Simulation summary

At the r2SCAN meta-GGA level, AlGaV2O8 (space group Cm) shows a unit cell volume of 263.4 Å³, a number of formula units Z of 2 and a volume per atom of 10.97 Å³.
At the rVV10 level, monoclinic hafnium oxide (space group P21/c) shows a volume of the conventional unit cell of 143.4 Å³ and a number of formula units Z of 4.
At the PET-OMat-S (machine-learned potential) level, MgZrRuRh (space group F-43m) shows a volume of the unit cell (Z = 4) of 261.4 Å³.
At the r2SCAN+rVV10+SOC level, PbSc2S4 (space group R-3m) shows a unit cell volume (hexagonal axes, 21 atoms) of 475.8 Å³.
At the r2SCAN meta-GGA level, titanium pyroarsenate (space group P21/c) shows a cell volume V of 548.8 Å³ and a number of atoms in the cell of 40.
According to SevenNet-l3i5 (machine-learned potential), PdAg3N (space group Pm-3m) has a volume of the conventional unit cell of 78.11 Å³ and a number of atoms in the cell of 5.
At the DFT (PBEsol) level, Ba3CaTe4 (space group Cmmm) shows a unit cell volume of 630.2 Å³ and a number of formula units Z of 2.
At the DFT (PBEsol) level, KBa (space group Pm-3m) shows a volume of the unit cell of 130.2 Å³ and a number of formula units Z of 1.
According to revTPSS, Cs2Ga2Br3Cl3 (space group Fmm2) has a unit cell volume of 1268 Å³ and a number of atoms in the cell of 40.
At the revPBE+D3 level, Cu2CdSiS4 (space group Pmn21) shows a cell volume V of 295.8 Å³ and a number of atoms in the cell of 16.
According to DFT (PBE), tin dioxide (space group P3121) has a volume of the unit cell of 165.3 Å³ and a number of formula units Z of 3.
According to r2SCAN meta-GGA, PbLaBi3Nb2O11Te (space group P21/m) has a unit cell volume of 606.1 Å³ and a number of atoms in the cell of 38.